WC predicts that cubic RhSn2 in Fm-3m, #225 has a cell volume V (Z = 4) of 254.0 Å³. r²SCAN+rVV10 gives Rb2KNa3Br6 in C2/m a unit cell volume of 757.9 Å³ and a number of atoms in the cell of 24. r²SCAN gives orthorhombic MgIrPdZn in Pmmm, #47 a volume of the conventional unit cell (Z = 1) of 56.96 Å³. GGA-PBEsol gives Zr3PtNiAgAl3 in P-62c a cell volume of 307.4 Å³, a number of atoms in the cell of 18 and a volume per atom of 17.08 Å³. GGA-PBEsol predicts that orthorhombic InGa2Sb3 in Cmc21, #36 has a volume of the unit cell of 730.5 Å³ and a number of atoms in the cell of 24. SevenNet-l3i5 (machine-learned potential) predicts that cubic PtAg3 in Pm-3m, #221 has a unit cell volume (Z = 1) of 69.07 Å³ and a volume per atom of 17.27 Å³. GGA-PBEsol gives CuCd2GaSe4 in Fmm2 a volume of the unit cell (Z = 4) of 791.5 Å³ and a volume per atom of 24.73 Å³. r²SCAN+rVV10 predicts that orthorhombic Tc3SnAs6 in Cmce, #64 has a volume of the unit cell (80 atoms) of 1369 Å³. GGA-PBEsol gives tetragonal MgB2SiN4 in I-42m, #121 a cell volume V (16 atoms) of 128.7 Å³. PET-MAD-S 1.6 (machine-learned potential) gives GaAl3PSb3 in Cm a conventional cell volume of 430.4 Å³ and a number of atoms in the cell of 16. GGA-PBEsol predicts that tetragonal YZnIn2 in P4/mmm, #123 has a volume of the unit cell (4 atoms) of 86.71 Å³. r²SCAN predicts that orthorhombic NaCuZrSe3 in Pnma, #62 has a unit cell volume (Z = 4) of 540.7 Å³.